compound, symmetry, functional, onset of direct absorption at 1 per μm [eV], calculated onset above band gap [eV], onset of direct absorption at 10 per μm [eV], direct absorption at 589 nm [per μm], efficiency of an ideal solar cell 0.5 μm thick by direct absorption [%]
RaSrSiS4, P21/m, r2SCAN+rVV10 shifted to the HSE06 gap, 4.53, 0.31, 4.93, 0.00, 0.0
Rb4Y3SbS8, R-3m, r2SCAN+rVV10 shifted to the HSE06 gap, 3.06, 0.41, 3.28, 0.00, 3.3
C22H30MgN4O12, P-1, r2SCAN+rVV10 shifted to the HSE06 gap, 4.59, 0.02, 4.59, 0.00, 0.0
C13H17N3OS, P-1, r2SCAN+rVV10 shifted to the HSE06 gap, 4.38, 0.18, 4.42, 0.00, 0.0
IOF3, P212121, r2SCAN shifted to the HSE06 gap + SOC, 4.61, 0.08, 5.09, 0.00, 0.0
Fr3H2I, P-3m1, r2SCAN+rVV10 shifted to the HSE06 gap, 3.42, 0.16, 3.91, 0.00, 1.7
Sr7Y6SF30, R-3, r2SCAN shifted to the HSE06 gap, 6.76, 0.00, 6.76, 0.00, 0.0
LaTaO4, I41/a, r2SCAN shifted to the HSE06 gap, 6.53, 0.15, 6.63, 0.00, 0.0
CoTe2O5, Pbcn, r2SCAN+U shifted to the HSE06 gap, 3.66, 0.50, 4.14, 0.00, 1.1
Ca2YSbO6, R3, r2SCAN shifted to the HSE06 gap, 5.91, 0.28, 6.27, 0.00, 0.0
C22H13IO2, P-1, r2SCAN+rVV10 shifted to the HSE06 gap, 3.57, 0.04, 3.64, 0.00, 1.0
La2(SO4)3, C2/c, r2SCAN shifted to the HSE06 gap, 7.59, 0.18, 7.68, 0.00, 0.0
CsPb(BF4)Br2, P-4m2, r2SCAN+rVV10 shifted to the HSE06 gap, 3.97, 0.18, 3.98, 0.00, 0.0
AgAl2O2(PO4), C2/c, r2SCAN shifted to the HSE06 gap, 5.27, 0.62, 7.23, 0.00, 0.0
Rb3H2I, P-3m1, r2SCAN+rVV10 shifted to the HSE06 gap, 4.27, 0.03, 4.46, 0.00, 0.0
K2H(BH4), Imm2, r2SCAN shifted to the HSE06 gap, 4.92, 0.02, 5.23, 0.00, 0.0